With r2SCAN, we obtain for BaZn3V2O8(OH)2 (R-3m) an average Bader charge of Ba of 1.69 e, an average Bader charge of Zn of 1.41 e, an average Bader charge of V of 2.25 e, an average Bader charge of O of -1.17 e and an average Bader charge of H of 0.66 e. Calculations on Al4GaAg8 (Amm2) with r2SCAN yield a silver 4d density of states at the Fermi energy per eV per silver atom of 0.051, a gallium 4s density of states at the Fermi energy per eV per gallium atom of 0.097, a gallium 4p density of states at the Fermi energy per eV per gallium atom of 0.29 and an aluminum 3p density of states at the Fermi energy per eV per aluminum atom of 0.38.